Calculated properties

Crystal	Space group	Functional	Minimum optical phonon frequency ω_min at the Γ point (imaginary modes negative) [cm-1]
BaY3Pd	Pm-3m	PET-OMat-S (machine-learned potential)	36.11